1. C12H6N4O2Zn [Pc, No. 7], mobile electrons: r2SCAN with spin–orbit coupling (remark: The electrons are so heavy that they may hop rather than move in bands, which the calculation assumes) (PF/τ)_max (300 K) 7.2 ×10¹⁰ W/(m K² s), (PF/τ)_max (600 K) 6.6 ×10¹⁰ W/(m K² s), (PF/τ)_max (900 K) 5.5 ×10¹⁰ W/(m K² s)
2. BaAgSb [P63/mmc, No. 194], mobile electrons: r2SCAN with spin–orbit coupling (remark: The undoped crystal's own electrons and holes change the coefficient by 10 μV/K or more up to 10¹⁸ per cm³ at 300 K, up to 10¹⁹ at 600 K and up to 10²⁰ at 900 K, and the second set's often at heavier doping and lower temperature too. Those values, of which some even have their sign reversed, hang on the gap, and on giving electrons and holes the same relaxation time. r2SCAN usually makes a gap too narrow. HSE06 gives these bands a gap of 0.33 eV) highest power factor normalised by the relaxation time at 600 K with a Seebeck coefficient of magnitude no less than 100 microvolts per K 36 ×10¹⁰ W/(m K² s)
3. ordered CdSe0.25S0.75 [R3m, No. 160], holes: HSE06 with spin–orbit coupling highest power factor normalised by the relaxation time at 600 K with a Seebeck coefficient of magnitude no less than 100 microvolts per K 7.7 ×10¹⁰ W/(m K² s), highest power factor normalised by the relaxation time at 900 K with a Seebeck coefficient of magnitude no less than 100 microvolts per K 18 ×10¹⁰ W/(m K² s)
4. rhombohedral Sb2Te3 [R-3m], holes: r2SCAN with spin–orbit coupling (remark: The undoped crystal's own electrons and holes change the coefficient by 10 μV/K or more up to 10¹⁸ per cm³ at 300 K, up to 10¹⁹ at 600 K and up to 10²⁰ at 900 K, and the second set's often at heavier doping and lower temperature too. Those values hang on the gap, and on giving electrons and holes the same relaxation time. r2SCAN usually makes a gap too narrow. HSE06 gives these bands a gap of 0.04 eV) (PF/τ)_max (300 K) 22 ×10¹⁰ W/(m K² s), (PF/τ)_max (600 K) 44 ×10¹⁰ W/(m K² s), (PF/τ)_max (900 K) 65 ×10¹⁰ W/(m K² s)
5. Ca2Sn3O8 [C2/m, No. 12], mobile electrons: HSE06 with spin–orbit coupling (PF/τ)_max (300 K) 2.6 ×10¹⁰ W/(m K² s), (PF/τ)_max (600 K) 7.1 ×10¹⁰ W/(m K² s), (PF/τ)_max (900 K) 13 ×10¹⁰ W/(m K² s)
6. rhombohedral alite (C3S), mobile electrons: HSE06 with spin–orbit coupling (PF/τ)_max (300 K) 2.8 ×10¹⁰ W/(m K² s), (PF/τ)_max (600 K) 7.9 ×10¹⁰ W/(m K² s), (PF/τ)_max (900 K) 14 ×10¹⁰ W/(m K² s)
7. C7H7CaNO6 [C2/c, No. 15], holes: r2SCAN with spin–orbit coupling (remark: The holes are so heavy that they may hop rather than move in bands, which the calculation assumes) (PF/τ)_max (300 K) 7.8 ×10¹⁰ W/(m K² s), (PF/τ)_max (600 K) 7.1 ×10¹⁰ W/(m K² s), (PF/τ)_max (900 K) 6.6 ×10¹⁰ W/(m K² s)
8. ZnGa2SeS3 [P1, No. 1], mobile electrons: r2SCAN with spin–orbit coupling highest power factor normalised by the relaxation time at room temperature with a Seebeck coefficient of magnitude no less than 100 microvolts per K 1.9 ×10¹⁰ W/(m K² s), highest power factor normalised by the relaxation time at 600 K with a Seebeck coefficient of magnitude no less than 100 microvolts per K 5.3 ×10¹⁰ W/(m K² s), highest power factor normalised by the relaxation time at 900 K with a Seebeck coefficient of magnitude no less than 100 microvolts per K 21 ×10¹⁰ W/(m K² s)
9. double perovskite Ca2AlTaO6, mobile electrons: r2SCAN with spin–orbit coupling (PF/τ)_max (300 K) 9.5 ×10¹⁰ W/(m K² s), (PF/τ)_max (600 K) 23 ×10¹⁰ W/(m K² s), (PF/τ)_max (900 K) 29 ×10¹⁰ W/(m K² s)
10. Y3GaO6 [Cmc21, No. 36], holes: HSE06 with spin–orbit coupling (PF/τ)_max (300 K) 12 ×10¹⁰ W/(m K² s), (PF/τ)_max (600 K) 18 ×10¹⁰ W/(m K² s), (PF/τ)_max (900 K) 23 ×10¹⁰ W/(m K² s)
11. Ca5MgSe6 [C2/m, No. 12], holes: r2SCAN with spin–orbit coupling (PF/τ)_max (300 K) 5.7 ×10¹⁰ W/(m K² s), (PF/τ)_max (600 K) 15 ×10¹⁰ W/(m K² s), (PF/τ)_max (900 K) 28 ×10¹⁰ W/(m K² s)
12. YCd4O(BO3)3 [Cm, No. 8], holes: r2SCAN with spin–orbit coupling (PF/τ)_max (300 K) 7.9 ×10¹⁰ W/(m K² s), (PF/τ)_max (600 K) 12 ×10¹⁰ W/(m K² s), (PF/τ)_max (900 K) 14 ×10¹⁰ W/(m K² s)